DFT results

Compound & Space group & Theory & Remark & Result \\
\hline
VFeTe₃ & P2₁/m & r2SCAN+rVV10 & - & magnetic moment 0.00 μB per formula unit \\
CeNb4Ru5 & P4/m & DFT-r2SCAN & the magnetic order is undecided & magnetic moment 1.16 μB/formula unit \\
CuCo₂CrN & P4/mmm & BEEF-vdW & another spin order may be lower & net magnetic moment per formula unit 4.32 μB \\
dihydrogen sulfide (H₂S) & Pbcm & r2SCAN+D4 & - & total spin moment 0.00 μB per formula unit \\
VMnRbF₆ & Imma & DFT-r2SCAN & - & total spin moment per formula unit 0.00 μB \\
Ti3TcC2As2 & P3m1 & DFT-PBEsol & - & total spin moment 0.00 μB per formula unit \\
Cu₆AgCo & P4/mmm & DFT-PBE & another spin order may be lower & net moment 1.14 μB per formula unit \\
Tm(OH)3 & Pc & optB86b-vdW & 4f moments left out & total spin moment per formula unit 0.00 μB \\
In₂TeS₂ & Cc & r2SCAN+rVV10 & - & net magnetic moment 0.00 μB per formula unit \\
monoclinic molybdenum(IV) oxide & - & RPBE & - & magnetic moment per formula unit 0.00 μB \\
NiLiI₃ & P6₃22 & r2SCAN+rVV10 & - & net magnetic moment per formula unit 0.00 μB \\
Zn2GeO3 & Fm-3c & DFT-r2SCAN & - & total magnetic moment 0.00 μB/formula unit \\
MoTaB₂ & Amm2 & DFT-r2SCAN & - & net moment per formula unit 0.00 μB \\
Ti₂NaN₃ & Cmc2₁ & DFT-r2SCAN & - & total spin moment 0.00 μB per formula unit \\
Bi₂Zr₃Te & P6₃/mmc & r2SCAN+rVV10 & - & net moment 0.00 μB/formula unit \\
MnTl₂O₃ & P1 & r2SCAN+U & - & net magnetic moment 0.00 μB/formula unit \\